Simulation summary

AgScMo2O8 in P-3m1 by r²SCAN => band gap pressure coefficient -74.8 meV/GPa, calculated bandgap volume deformation potential α_V 4.33 eV, calculated logarithmic volume derivative of the minimum direct bandgap 4.49 eV, bulk modulus 57.9 GPa
Na2TiF6 in P321, at T = 300 K by r²SCAN => frequency at 50% cumulative lattice thermal conductivity 36 cm⁻¹, frequency at 90% cumulative lattice thermal conductivity 166 cm⁻¹
CuGaTe2(110) [I-42d]/SrMg2N2(10-11) [P-3m1] heterostructure by r2SCAN+rVV10 with HSE06 band edges => VBO (film relative to the substrate) 0.785 eV, CBO (film relative to the substrate) -0.961 eV
SrGeO3 in P-1, oxygen monovacancy, site multiplicity 2, Wyckoff letter i, coordinates 0.04, 0.41, 0.4 by DD-RSH-CAM (remark: further charges may be stable) => ε(0/2+) − E_v 4.10 eV, E_c − ε(0/2+) 3.35 eV
Pb3WO6 in Fm-3m, under 3 GPa by LDA => V/N 15 Å^3/atom
ScPSe3 in P21/m by PBEsol => bulk modulus 38 GPa
Na2SeO4 in Fddd, free carriers (electrons) by r2SCAN + SOC => thermoelectric power (TEP) at 600 K with doping of 1e+18 per cubic centimetre -503 μV/K, thermoelectric power (TEP) at 600 K with doping of 1e+19 per cubic centimetre -307 μV/K, thermoelectric power (TEP) at 600 K with doping of 1e+20 per cubic centimetre -131 μV/K
Hg0.633Ti0.367Se in P1, random alloy by r2SCAN+rVV10 (remark: The cell didn't keep the structure that is given, since its atoms moved up to 3.6 Å from their sites and it was strained by 6%, so its values are those of a distorted form) => V/N 26 Å^3/atom
Rb4PtSi2O7 in P-1 by r²SCAN => calculated band gap 2.9 eV
RbGdTe2 in R-3m by PET-OMat-S (machine-learned potential) => enthalpy of formation -1.4 eV per atom
NpSnCl6 in R-3 by r2SCAN+rVV10 => V/N 29 Å^3/atom
Sr2AgAl in Fm-3m, in the Sr2AgZn lattice by r²SCAN => intrinsic resistivity at 300 K 34 micro-ohm cm